First-principles data

Q: What does rSCAN give for ordered Mg0.5Cd0.25Zn0.25O (P3m1) (+2.4% biaxial strain parallel to (0001))?
A: The hole mass (harmonic mean over directions) is 1.078 m_e.

Q: What does r2SCAN+rVV10 give for Si18B11.3Ge6O64.8 glass (remark: a learned potential made the glass; the cells have voids)?
A: The longitudinal speed of sound is 4.56 km/s and the transverse speed of sound is 2.68 km/s.

Q: What does r²SCAN give for YMg5Rh (Cmcm)?
A: The bulk modulus is 54 GPa.

Q: What does r2SCAN with HSE06 band edges give for a-Ge3N4 deposited on GaN(0001) (remark: doubtful; this method missed its lab check)?
A: The hole barrier is -0.55 eV.

Q: What does r²SCAN give for TaW5Mo6 (Immm)?
A: The density of states within about 0.4 eV of the Fermi level is 0.451 states/eV per atom.

Q: What does r2SCAN+rVV10 with HSE06 band edges give for a GaAs(110)/LaCuOS(102) heterostructure?
A: The valence offset (film less substrate) is 0.57 eV and the conduction offset (film less substrate) is -0.98 eV.

Q: What does r²SCAN give for Sr3InGaSn2 (Imm2)?
A: The permittivity at 633 nm (ε1) is 12 and the permittivity at 633 nm (ε2) is 16.

Task: estimate the HSE result for C14H17N3O4S (P-1).
Answer: computed least direct gap 2.89 eV and computed band gap with spin-orbit coupling 2.82 eV

Q: What does r²SCAN give for the CrB–AlGaN2(000-1) interface?
A: The interface energy is 2.92 J/m².

Task: estimate the LDA result for Sc3CoPt2 (P4/mmm) (-0.75% biaxial strain in the (001) plane).
Answer: density of states within about 0.2 eV of the Fermi level 0.629 states/eV per atom

Task: estimate the r2SCAN with HSE06 band edges result for nitrogen incorporated on the oxygen sublattice in BaNb2O4 (Pbcm) (Wyckoff 8e, x = 0.01, y = 0.15, z = 0.5).
Answer: transition level above valence band (0/-1) 0.04 eV and transition level below conduction band (0/-1) 1.42 eV

Task: estimate the r²SCAN result for Rh3CuZn4 (I4/mmm).
Answer: plasma frequency 5.42 eV, rms Fermi velocity 7.75 ×10⁵ m/s, resistivity times mean free path 13.3 ×10⁻¹⁶ Ω m², lowest plasma frequency 4.87 eV, highest plasma frequency 5.67 eV and resistivity times mean free path along best axis 12.2 ×10⁻¹⁶ Ω m²

Task: estimate the HSE result for iodine incorporated on the tellurium sublattice in sulvanite-type copper tantalum telluride (remark: further charges may be stable).
Answer: transition level above valence band (+1/0) 1.21 eV and transition level below conduction band (+1/0) 0.51 eV

Task: estimate the r2SCAN+rVV10 result for α-germanium selenide (Pnma).
Answer: percent change of axes for 1 percent of volume (a) 0.43, percent change of axes for 1 percent of volume (b) 0.01 and percent change of axes for 1 percent of volume (c) 0.56

Task: estimate the MGGAC result for UCo4Sn (F-43m).
Answer: computed band gap 0.0 eV

Task: estimate the rSCAN result for nitrogen incorporated on the boron sublattice in WC-type ruthenium monoboride (5.56% N-doped).
Answer: density of states within about 0.4 eV of the Fermi level 0.297 states/eV per atom